Within r²SCAN, the Sn23O44(20-1) surface [P2/m] is found to have a surface energy γ of 1.1 J/m².
Within r²SCAN, Y2O2(SeO3) [P21/c] is found to have a G-modulus of 37 GPa and a Young's modulus of elasticity of 95 GPa.
Eu2Au3Al4Si2 [Cmmm] was studied in r²SCAN, where its mean atomic volume equals 20 Å³ per atom.
La2AuZnSi2 [P-6m2] was studied in r²SCAN, where its magnetic moment per atom equals 0.0 μB per atom.
Within r2SCAN with HSE06's shift, amorphous Si77Zr15B8 oxynitride with 55% N (remark: a learned potential made the glass) is found to have a calculated band gap energy by the Tauc method of 3.810 eV and a real part of the refractive index at 633 nm of 1.916.
TaNbGe2Si2 [C2/m] was studied in GGA-PBEsol, where its lowest zone-centre optic mode frequency (negative when imaginary) equals 139.3 cm^-1, its total EPC strength λ equals 0.271 and its electron MFP at 300 K equals 12.90 nm.
Within HSE06+SOC, negative charge carriers (e⁻) in SrSn4Te5 [Immm] is found to have a max. power factor/τ (T = 300 K) of 13 ×10¹⁰ W/(m K² s), a max. power factor/τ (T = 600 K) of 50 ×10¹⁰ W/(m K² s) and a max. power factor/τ (T = 900 K) of 110 ×10¹⁰ W/(m K² s).
Cs2CrCl5 [P4/mmm] was studied in r2SCAN+U+rVV10 shifted to the HSE06 gap, where its ordinary index n_o at 589 nm (E ⊥ c) equals 1.76 and its refractive index along the c axis at 589 nm equals 1.78.
Within r2SCAN+rVV10 with HSE06 band edges, a film of SrHg(100) [Pm-3m] on C(100) [Fd-3m] (remark: this method failed a lab check: a barrier's change between two metals on one substrate) is found to have an n-type Schottky barrier of 3.98 eV and a p-type Schottky barrier of 1.33 eV.
Within r²SCAN, Y2Fe2Al2C [C2/m] is found to have an elastic stiffness constant C44 of 60.9 GPa, an elastic stiffness constant C55 of 60.7 GPa, an elastic stiffness constant C66 of 89.2 GPa, an elastic stiffness constant C15 of -2.5 GPa, an elastic stiffness constant C25 of -4.1 GPa and an elastic stiffness constant C35 of 16.2 GPa.
Within r²SCAN, CaCoIrB2 [I-4m2] is found to have a reflectivity (450 nm) of 29 %, a reflectivity (550 nm) of 39 %, a reflectivity (633 nm) of 42 % and a reflectivity (650 nm) of 42 %.
Within HSE06+SOC, MoTe2 [P-6m2] is found to have an intrinsic conductivity per unit relaxation time (σ/τ) at T = 600 K of 0.00013 ×10¹⁸ per Ω m s and an intrinsic conductivity per unit relaxation time (σ/τ) at T = 900 K of 0.010 ×10¹⁸ per Ω m s.